{"compound": "orthorhombic PdNiSi₂", "space_group": "Pmc2₁, No. 26", "method": "DFT (PBE)", "cell volume V [Å³]": 109.0, "number of atoms in the cell": 8, "volume per atom [Å³]": 13.63}
{"compound": "Ge3Hf3N8", "space_group": "Cc", "method": "DFT (PBE)", "volume of the conventional unit cell [Å³]": 837.5, "number of formula units Z": 4}
{"compound": "orthorhombic Mn₄Pt₅Ni₇", "space_group": "Cmm2, No. 35", "method": "r2SCAN meta-GGA", "volume of the conventional unit cell [Å³]": 413.2, "number of formula units Z": 2}
{"compound": "TeSe2", "space_group": "C2", "method": "SevenNet-l3i5+D3(BJ) (machine-learned potential)", "remark": "doubtful: it relaxed to a cell whose proportions differ from the given one's by over 8%", "cell volume V (6 atoms) [Å³]": 164.4}